Simulation summary

Crystal & Symmetry & Case & Theory & Remark & Result \\
\hline
Cu₃(CO₃)₂(OH)₂ & P2₁/c & - & HSE06 & - & calculated band gap Eg 3.85 eV \\
rhombohedral AlF₃(101̄1)/SiO₂(101) [P4₁2₁2], fit 4 & - & - & r2SCAN+rVV10 with HSE06 band edges & - & valence-band offset (AlF₃ minus SiO₂) -2.79 eV; conduction-band offset (AlF₃ minus SiO₂) 0.399 eV \\
U₃Tl₂NaSe₈ & R3m & - & r2SCAN+rVV10 & - & Tl 6s partial density of states at the Fermi level per eV per Tl atom 0.006; Tl 6p partial density of states at the Fermi level per eV per Tl atom 0.007; U 6d partial density of states at the Fermi level per eV per U atom 0.044; U 5f partial density of states at the Fermi level per eV per U atom 0.50; Se 4p partial density of states at the Fermi level per eV per Se atom 0.022 \\
Fm-3m NaI(110) on I-42d AgInS2(101) & - & - & r2SCAN+rVV10 & - & work of interfacial separation 0.517 J/m²; closest atomic contact across the interface 2.66 angstrom; dipole-induced potential shift at the interface -1.17 eV \\
SnAg₂SrS₄ & I222 & - & r2SCAN & - & Kurtz–Perry effective second-harmonic generation coefficient dKP 4.54 pm/V; maximum second-order NLO coefficient d for co-polarized fundamental and SH waves 6.20 pm/V; Miller coefficient 0.032 pm/V \\
6H-ZnS & P63mc & Fe on Zn's site, site 2b at 1/3 2/3 0.83 & HSE06 & - & emission FWHM at 300 K for electron capture in charge state +1 0.34 eV \\
Ba2Mg5Zn4 & C2/m & - & r2SCAN & - & elastic stiffness C11 63.0 GPa; elastic stiffness C12 30.8 GPa; elastic stiffness C13 15.8 GPa; elastic stiffness C23 16.7 GPa; elastic stiffness C33 59.1 GPa \\
non-crystalline Se-Ge-As (16 at.% Ge and 11 at.% As, balance Se) & - & - & r2SCAN+rVV10 & a learned potential made the glass & density ρ 4.275 g/cm3; elastic modulus (E) 14.307 GPa; average coordination number 2.431; mean bond distance 2.389 angstrom; formation energy per atom -0.096 eV/atom \\
LuSI & Pmmn & - & r2SCAN+rVV10 & - & B0 24 GPa \\
Zr₅Ag₀.₇₁₄Al₀.₂₈₆Sb₃ & P6₃/mcm & random solid solution & r2SCAN & - & average volume per atom 21.4 Å³/atom \\
(0001) ordered Mg₀.₂₅Zn₀.₇₅ surface & R3̄m & terminated by 3 Zn, with Mg beneath & r2SCAN & - & work function φ 4.58 eV \\
(001) Al₆Co surface & Cmcm & terminated by a half layer of Al, with Al beneath & r2SCAN & - & direction-averaged surface stress (tensile positive) 3.2 N/m \\
AlPtMn₂ & I4/mmm & - & r2SCAN & - & average volume per atom 14.7 Å³/atom \\
CuRh & R3̄m & - & r2SCAN & - & spectral extent of optical hyperbolicity 0.00 eV; absorptive part ε2 of the interband dielectric function averaged from 800 to 2500 nm 49 \\
PbPd₂Pr₂ & P4/mbm & - & r2SCAN & - & Fermi-level density of states 0.56 per eV per atom \\
Cs₂SeS₂ & Cmc2₁ & neutral native Cs interstitial, 40-atom cell & PBEsol & - & calculated width of the largest electronic gap close to EF 0.947 eV; calculated HOMO-LUMO energy gap ΔEHL 0.000 eV \\
BaFeZnP2 & P4/nmm & - & r2SCAN & - & net magnetization 0.00 μB per atom \\
Zr₃Ho₄O₁₂ & P1̄ & - & r2SCAN+rVV10 & - & B0 179 GPa \\
non-crystalline Te-Sb-Se (36 at.% Sb and 26 at.% Se, balance Te) & - & - & r2SCAN+rVV10 & a learned potential made the glass & density ρ 5.641 g/cm3; elastic modulus (E) 21.295 GPa; average coordination number 2.617; mean bond distance 2.797 angstrom; formation energy per atom -0.071 eV/atom \\
rock-salt CaSe & Fm-3m & holes & r2SCAN + SOC & - & S at carrier concentration 1e+18 cm⁻³ and T = 600 K 578 μV K⁻¹; S at carrier concentration 1e+19 cm⁻³ and T = 600 K 381 μV K⁻¹; S at carrier concentration 1e+20 cm⁻³ and T = 600 K 194 μV K⁻¹; S at carrier concentration 1e+21 cm⁻³ and T = 600 K 69 μV K⁻¹ \\
AlPd₂Ba₂ & Fdd2 & - & r2SCAN & - & unscreened plasma frequency 2.26 eV; square root of the mean-square Fermi velocity 2.96 ×10⁵ m/s; figure of merit ρ0λ 30.7 ×10⁻¹⁶ Ω m²; lowest plasma frequency ωp 1.85 eV; plasma frequency along the direction where it is highest 2.54 eV; ρλ product along the best axis 26.8 ×10⁻¹⁶ Ω m² \\
AuSmBaTe₃ & Cmcm & - & r2SCAN+rVV10 & 4f levels left out & energy above the ground-state hull 0.0 meV per atom; density ρ 7.46 g/cm3; ΔHf (incl. SOC) -1.455 eV/atom \\
RbKCl6 & P2/m & - & r2SCAN+rVV10 shifted to the HSE06 gap & - & refractive index n (λ → ∞) 1.96; high-frequency dielectric constant 3.86; refractive index at 589 nm 2.06; optical anisotropy Δn in the long-wavelength limit 0.955; optical birefringence at 589 nm 1.138; direct absorption onset at α = 1 μm⁻¹ 3.82 eV \\
Lu₄Sr₃O₉ & R3 & at 300 K & r2SCAN & - & frequency ω at which the normalized cumulative κL of 100 nm grains reaches 50% 53 cm^-1; frequency ω at which the normalized cumulative κL of 100 nm grains reaches 90% 151 cm^-1 \\
trigonal Ag₂F(011̄1)/cubic HfO₂(111) stack & - & - & r2SCAN+rVV10 & - & closest atomic contact across the interface 2.05 angstrom; dipole-induced potential shift at the interface -0.48 eV \\
Cr3Si-type V₃Ge & - & - & PBEsol & - & weighted surface energy of the Wulff shape 2.54 J/m²; Wulff area fraction of the main facet family 49 %; equilibrium crystal shape (ECS) flatness 1; degree of elongation of the equilibrium particle shape 1; sphericity of the Wulff shape 0.98; formation energy at a particle size of 5 nm -0.134 eV/atom \\
CrSbTe & P2₁3 & - & r2SCAN & - & B0 65 GPa \\
AlInTl₂P₄ & I4̄ & - & HSE06 & - & calculated band gap Eg 1.05 eV \\
CaMg2VF8 & Cmmm & - & r2SCAN+U & - & average volume per atom 12.4 Å³/atom \\
Sn4GeSe5 & I4 & holes & r2SCAN + SOC & The undoped crystal's own electrons and holes change the coefficient by 10 μV/K or more up to 10¹⁹ per cm³ at 600 K and up to 10²⁰ at 900 K, and the second set's often at heavier doping and lower temperature too. Those values hang on the gap, and on giving electrons and holes the same relaxation time. r2SCAN usually makes a gap too narrow. HSE06 gives these bands a gap of 0.34 eV & maximum S²σ/τ at 300 K for abs(S) ≥ 100 μV/K 14 ×10¹⁰ W/(m K² s) \\
VTc & Pm-3m & - & r2SCAN & - & net magnetization 0.00 μB per atom \\
Ir2Cu2Zn3 & P-1 & - & r2SCAN & - & average volume per atom 13.2 Å³/atom \\